{"formula": "GaY4SbTe2", "sg": "#10", "xc": "r2SCAN+rVV10", "G [GPa]": 35.7, "elastic modulus (E) [GPa]": 89.8, "Poisson ratio": 0.26, "ρ [g/cc]": 5.83, "bulk modulus (K) [GPa]": 61.9, "Ranganathan–Ostoja-Starzewski anisotropy index": 1.4}
{"formula": "Ti2LiN3", "sg": "#63", "xc": "r²SCAN", "G [GPa]": 77.6, "elastic modulus (E) [GPa]": 197}
{"formula": "Co2Pd3ZnAl3", "sg": "I4mm", "xc": "r²SCAN", "G [GPa]": 57, "elastic modulus (E) [GPa]": 152}
{"formula": "TlBiS2", "sg": "R-3m", "xc": "r²SCAN", "G [GPa]": 24, "elastic modulus (E) [GPa]": 61}
{"formula": "NiFeP6", "sg": "#12", "xc": "r²SCAN", "G [GPa]": 120, "elastic modulus (E) [GPa]": 284, "Poisson ratio": 0.19, "ρ [g/cc]": 4.32, "bulk modulus (K) [GPa]": 150, "Ranganathan–Ostoja-Starzewski anisotropy index": 0.02}
{"formula": "AgTi2Zr", "sg": "#123", "xc": "r²SCAN", "G [GPa]": 44.4, "elastic modulus (E) [GPa]": 114, "Poisson ratio": 0.29, "ρ [g/cc]": 6.51, "bulk modulus (K) [GPa]": 89.9, "Ranganathan–Ostoja-Starzewski anisotropy index": 2.0}
{"formula": "NiAs-type CrTe", "sg": "P63/mmc", "expt.": "bulk modulus 45.2 GPa", "xc": "r²SCAN", "G [GPa]": 20.3, "elastic modulus (E) [GPa]": 55.2, "Poisson ratio": 0.36, "ρ [g/cc]": 6.28, "bulk modulus (K) [GPa]": 65.4, "Ranganathan–Ostoja-Starzewski anisotropy index": 0.19}
{"formula": "Al9Ni2Ba", "sg": "#191", "expt.": "density 3.8 g/cm³ (single crystal, measured density)", "xc": "r²SCAN", "G [GPa]": 52.8, "elastic modulus (E) [GPa]": 131, "Poisson ratio": 0.24, "ρ [g/cc]": 3.86, "bulk modulus (K) [GPa]": 85.9, "Ranganathan–Ostoja-Starzewski anisotropy index": 0.24}